SrPbSO6 in P312 by PET-MAD-S 1.6 (machine-learned potential) → lowest ω_opt(Γ) (< 0 if imaginary) 88.35 cm⁻¹
LaGaO3 in Pm-3m by rev-vdW-DF2 → calculated band-gap energy 3.42 eV [observed: LaGaO3 (orthorhombic perovskite, Pnma): band gap 4.4 eV]
Sr3SiO5 (110) (P4/ncc) with a HfO2 (011) (Pbca) overlayer by r2SCAN+rVV10 → interface separation energy 1.96 J/m2, d_min (film–substrate) 1.87 angstrom, interfacial dipole energy 1.64 eV
As in Cmce by r2SCAN + spin-orbit coupling (remark: The undoped crystal's own electrons and holes change the coefficient by 10 μV/K or more up to 10¹⁹ per cm³ at 300 K, up to 10¹⁹ at 600 K and up to 10²⁰ at 900 K, and the second set's often at heavier doping and lower temperature too. Those values, of which some even have their sign reversed, hang on the gap, and on giving electrons and holes the same relaxation time. r2SCAN usually makes a gap too narrow. HSE06 gives these bands a gap of 0.28 eV) → S_c (undoped, 300 K) 25 uV/K, S_c (undoped, 600 K) 31 uV/K, S_c (undoped, 900 K) 32 uV/K
Sr2ZnAs2 in Cmc21, T = 600 K by r2SCAN+rVV10 → 100 × F_cubic/F_harmonic at classical thermal displacements 25, percentage contribution of four-phonon processes to the scattering of heat-carrying phonons 16, percentage contribution of tunneling to thermal conductivity 28
YMnPaO6 in P312 by r2SCAN+U → hole effective mass in the ab plane 1.7 m_e, effective hole mass along the crystallographic c axis 0.96 m_e
holmium gallium garnet in Ia-3d by r2SCAN shifted to the HSE06 gap (remark: 4f levels left out) → long-wavelength refractive index 1.89, optical dielectric constant 3.58, refractive index n (λ = 589 nm) 1.92, Abbe value 49, photon energy at which the direct absorption coefficient reaches 1 μm⁻¹ 5.32 eV, calculated E_onset − E_g 0.00 eV
Mg2Pb5S5Se2 in Cm, -2% uniaxial strain along [010] by DFT-HSE06 → calculated band-gap energy 0.91 eV
MgNi2Sn4 in R-3m by DFT-r2SCAN → Drude plasma frequency 5.24 eV, Fermi-surface rms average of v_F 7.87 ×10⁵ m/s, interconnect figure of merit ρλ 15.0 ×10⁻¹⁶ Ω m², minimum plasma frequency 3.92 eV, ħω_p (max) 5.78 eV, resistivity scaling figure of merit ρλ for the best axis 12.5 ×10⁻¹⁶ Ω m²
wurtz-kesterite Li2ZnSnSe4 by DFT-r2SCAN → energy above the convex hull 0.0 meV/atom, crystal binding energy relative to isolated atoms 3.20 eV/atom, density ρ 4.28 g cm⁻³, energy of formation including the spin-orbit interaction -0.949 eV/atom [observed: density 4.362 g/cm³ (monoclinic, calculated from X-ray cell)]
Sc3O in P6322 by DFT-r2SCAN → pressure coefficient of the highest-frequency mode 7.6 cm-1/GPa, Gruneisen parameter of the highest phonon mode 1.91, minimum phonon Gruneisen parameter with a low-frequency cutoff of 50 cm-1 0.67, K 91 GPa
SrLaAl3O7 in Cmm2 by DFT-r2SCAN (remark: signs depend on the cell's orientation) → piezoelectric matrix element e15 (stress-charge form) 0.35 C/m², piezoelectric matrix element e24 (stress-charge form) -0.51 C/m², piezoelectric matrix element e31 (stress-charge form) 0.12 C/m², piezoelectric matrix element e32 (stress-charge form) 0.05 C/m², piezoelectric matrix element e33 (stress-charge form) 0.14 C/m²
Ta5Ge3 (101) (I4/mcm) with an In (101) (I4/mmm) overlayer by r2SCAN+rVV10 → interface separation energy 2.39 J/m2, d_min (film–substrate) 2.88 angstrom, V_CPD 0.0219 eV
LiMgPtGe in F-43m by DFT-r2SCAN → transparency bandwidth above the lowest plasmon energy 0.00 eV, width of the photon-energy interval showing hyperbolic behaviour 0.00 eV, metric chroma (C*) 42, L* 53, a* 38, b* -17
(1 0 -1)-oriented CsOH·3H2O surface in P21/c, top layer H, then CsH, from the bulk band edges by r2SCAN+rVV10 → surface EA 0.65 eV
FrCeCdSe3 in Cmcm by r2SCAN+rVV10 shifted to the HSE06 gap → photon energy at which the direct absorption coefficient reaches 1 μm⁻¹ 3.67 eV, calculated E_onset − E_g 0.66 eV, photon energy at which the direct absorption coefficient reaches 10 μm⁻¹ 4.65 eV, optical absorption coefficient for vertical transitions at a wavelength of 589 nm 0.00 per μm, ideal PCE at 0.5 μm absorber thickness (direct transitions only) 1.1 %
Pr2Fe3CuB4 in C222 by DFT-PBEsol → density ρ 7.558 g cm⁻³, mean nearest-neighbor separation 2.155 angstrom, unit-cell parameter a 5.069 angstrom, unit-cell edge length b 9.510 angstrom, c-axis lattice parameter 5.069 angstrom, average nearest-neighbor distance at the 4-coordinate Fe site 1.990 angstrom
chromium antimonate in P21/c, 121Sb Mössbauer parameters by DFT-r2SCAN → Sb isomer shift δ (vs. InSb) 7.94 mm/s, e²qQ for Sb 5.36 mm/s, electric field gradient (EFG) V_zz at antimony nuclei -12.2 ×10²¹ V/m², η of the EFG at Sb 0.18
WO(P2O7) in C2/m, interstitial hydrogen by r2SCAN+rVV10 with HSE06 band edges (remark: further charges may be stable) → unpaired-spin count for q = +1 0.00, unpaired-spin count for q = 0 1
Gd(SeO4)F in Pnma by DFT-r2SCAN → largest spin magnetic moment in an atom-centered sphere 6.85 μB, average spin splitting in the highest 1 eV of occupied states 0.010 eV, average spin splitting in the lowest 1 eV of unoccupied states 0.004 eV, min E(other magnetic orders) − min E(altermagnetic orders) 0.0 meV per magnetic atom
Pd6AlTe in P4/mmm by DFT-r2SCAN → electric field gradient (EFG) V_zz at aluminum nuclei -0.19 ×10²¹ V/m², η of the EFG at Al 0.00, magnitude of the Al quadrupole coupling constant 0.665 MHz, highest zero-field quadrupole resonance frequency of the Al nuclei 0.200 MHz, electric field gradient (EFG) V_zz at tellurium nuclei 14.4 ×10²¹ V/m², η of the EFG at Te 0.00
Bi2MnFeO6 in P1 by r2SCAN+U shifted to the HSE06 gap → principal refractive index at 589 nm (64° from b) 2.46, principal refractive index at 589 nm (26° from b) 2.57, 589 nm refractive index along an indicatrix axis inclined at 10° to a 2.62
La3RhCu2In3 in P-62m by DFT-r2SCAN → maximum ρλ over the transport axes 18.2 ×10⁻¹⁶ Ω m²
Sr6GaN5 in P63/mcm, inner-shell 2p electrons of Ga atoms, reference: gallium, in space group 64 by DFT-r2SCAN → core-level binding energy referenced to the VBM 1115.82 eV, XPS chemical shift -0.58 eV, initial-state core-level shift -1.66 eV, final-state relaxation component of ΔBE 1.07 eV
AgAlCr4S8 in F-43m by DFT-r2SCAN → heat capacity per unit mass at constant volume and 298 K 0.508 J g⁻¹ K⁻¹
Ba2BeUS5 in Cmc21 by r2SCAN+rVV10 → hole eff. mass (a direction) 0.48 m_e
ordered Mg0.5Zn0.5FePd6 in I4/mmm by DFT-PBEsol → cell volume per atom 14.2 Å3/atom
SnGeSi4 in P3m1 by DFT-r2SCAN → electronic density of states near the Fermi level (within about 0.4 eV) 0.064 states/eV per atom
InAlP (In fraction 0.875)/In0.625Al0.375As0.9375P0.0625 interface on InP(110) by HSE06 + spin-orbit coupling → conduction-band edge of the second layer above that of the first layer -0.017 eV, valence-band edge of the first layer above that of the second layer -0.313 eV, calculated band gap of the first layer 1.537 eV, calculated band gap of the second layer 1.207 eV
(0 0 1)-oriented ordered Mg0.25Hg0.75S surface in I-42m by DFT-r2SCAN → surface ionization potential (IP) 6.05 eV
ZnInCrSe4 in Imma by DFT-r2SCAN → modulus of elasticity in shear 31.8 GPa, tensile modulus 82.7 GPa, negative ratio of transverse to axial strain 0.30, density ρ 5.68 g cm⁻³, bulk modulus 69.5 GPa, A_U 0.50
LaCoIrGe2 in I-4m2 by DFT-PBEsol → cell volume per atom 17.5 Å3/atom